crystal  space group  functional  result
CaPdAlSi2  I-4m2, No. 119  r2SCAN  volume of the conventional unit cell 175.3 Å³; number of formula units Z 2
La8PtUTa6O32  P1, No. 1  r²SCANh  volume of the conventional unit cell (Z = 1) 663.4 Å³